Computed values

rocksalt lithium fluoride
functional: PET-MAD (a learned potential that was trained on r²SCAN), at its own relaxed structure and not DFT's
volume of the unit cell (8 atoms): 64.24 Å³

Ga2Se2Te in R3m
functional: r²SCAN+rVV10
volume of the unit cell (hexagonal axes): 353.5 Å³
number of atoms in the cell: 15

Mn4P2Sc in P42/mnm
functional: r2SCAN meta-GGA
volume of the unit cell: 189.4 Å³
number of formula units Z: 2

CdEuGeSe4 in Ama2
functional: B3LYP
volume of the unit cell (28 atoms): 839.4 Å³

Au5Gd3Mg2 in R-3m
functional: DFT (PBE)
volume of the unit cell (hexagonal axes): 663.6 Å³
number of formula units Z: 3

tetragonal AgCl2Cs
functional: r2SCAN meta-GGA
volume of the unit cell: 253.0 Å³
number of atoms in the cell: 8
volume per atom: 31.63 Å³

Cd2AuAlSe4 in I-42m
functional: r²SCAN+rVV10
volume of the unit cell (16 atoms): 417.0 Å³

Al6Ca3O13Sr in R3m
functional: DFT (PBEsol)
volume of the unit cell (hexagonal axes): 1043 Å³
number of formula units Z: 3